Simulation summary

DFT (r2SCAN) predicts that orthorhombic Bi2Zr3Te (Cmcm) has a 4d-projected local density of states at the Fermi level per eV per zirconium atom of 0.25, a 6s-projected local density of states at the Fermi level per eV per bismuth atom of 0.005, a 6p-projected local density of states at the Fermi level per eV per bismuth atom of 0.057, a 5s-projected local density of states at the Fermi level per eV per tellurium atom of 0.002 and a 5p-projected local density of states at the Fermi level per eV per tellurium atom of 0.027.
DFT (r2SCAN) gives tetragonal W4NbTa5 (P4/mmm) a 5d-projected local density of states at the Fermi level per eV per tantalum atom of 0.64, a 4d-projected local density of states at the Fermi level per eV per niobium atom of 1.05 and a 5d-projected local density of states at the Fermi level per eV per tungsten atom of 0.80.
DFT (r2SCAN) predicts that tetragonal NiCaAs2 (P4/nmm) has a 3d-projected local density of states at the Fermi level per eV per calcium atom of 0.31, a 3d-projected local density of states at the Fermi level per eV per nickel atom of 0.73, a 4s-projected local density of states at the Fermi level per eV per arsenic atom of 0.021 and a 4p-projected local density of states at the Fermi level per eV per arsenic atom of 0.45.
DFT (r2SCAN) gives tetragonal In2ZnIr3 (P4/mmm) a 5d-projected local density of states at the Fermi level per eV per iridium atom of 0.29, a 3d-projected local density of states at the Fermi level per eV per zinc atom of 0.012, a 5s-projected local density of states at the Fermi level per eV per indium atom of 0.006 and a 5p-projected local density of states at the Fermi level per eV per indium atom of 0.072.